DFT results

According to DFT-PBEsol, HfTiNbPb (No. 99) has a softest optical mode frequency at q = 0 (negative if unstable) of 100.1 cm^-1. According to PET-OMat-S (machine-learned potential), YV2Ga2 (No. 139) (at a pressure of 15 GPa) has a softest optical mode frequency at q = 0 (negative if unstable) of 166.1 cm^-1. At the PET-OMat-S (machine-learned potential) level, TiCo2Al3 (No. 123) shows a softest optical mode frequency at q = 0 (negative if unstable) of 150.5 cm^-1. At the DFT (r2SCAN) level, WRh4 (I4/mmm) shows a softest optical mode frequency at q = 0 (negative if unstable) of 93.63 cm^-1. At the DFT-PBEsol level, ZrVSn (I4/mmm) shows a softest optical mode frequency at q = 0 (negative if unstable) of 94.53 cm^-1. At the DFT-PBEsol level, Ba2Tl2O5 (Ima2) (+2.4% biaxial strain in the (001) plane) shows a softest optical mode frequency at q = 0 (negative if unstable) of -268.5 cm^-1. According to DFT (LDA), stibnite Sb2S3 (Pnma) (+2% uniaxial strain along [001]) has a softest optical mode frequency at q = 0 (negative if unstable) of 28.04 cm^-1. According to DFT-PBEsol, In3GaO6 (No. 36) (at a pressure of 12 GPa) has a softest optical mode frequency at q = 0 (negative if unstable) of 73.10 cm^-1. According to SG4, α-VIr (No. 65) (uniaxial strain ε = -1.2% along [010]) has a softest optical mode frequency at q = 0 (negative if unstable) of 124.7 cm^-1. According to PET-OMat-S (machine-learned potential), Ti2WIn (No. 123) (uniaxial strain ε = +2% along [110]) has a softest optical mode frequency at q = 0 (negative if unstable) of 110.7 cm^-1. According to hybrid DFT (HSE06), CuPdAs (No. 129) has a softest optical mode frequency at q = 0 (negative if unstable) of 54.82 cm^-1. According to DFT (r2SCAN), kesterite AZTS has a softest optical mode frequency at q = 0 (negative if unstable) of 32.26 cm^-1, a direction-averaged lattice contribution to the thermal conductivity at 300 K of 1.024 W/(m K), a lattice thermal conductivity perpendicular to the c axis at 300 K of 1.040 W/(m K), a κL along the c axis at 300 K of 0.993 W/(m K) and an average lattice thermal conductivity of the isotopically pure crystal at 300 K of 1.027 W/(m K).